HfTiN2 (P63/mmc), wavelength: 633, thickness: 10; r2SCAN; a* -10; b* 28; chroma √(a*² + b*²) 30; solar absorption efficiency of a flat surface 38 %; visible light transmittance of a film 10 nm thick 43 %; spectral bandwidth of optical hyperbolicity 0.00 eV
trigonal Ti$_2$Nb$_2$W$_3$Si$_4$N$_{13}$ (P3m1), wavelength: 555, thickness: 200; PBEsol; a* 5; b* -10; chroma √(a*² + b*²) 11; solar absorption efficiency of a flat surface 53 %; visible light transmittance of a film 200 nm thick 2 %; spectral bandwidth of optical hyperbolicity 0.51 eV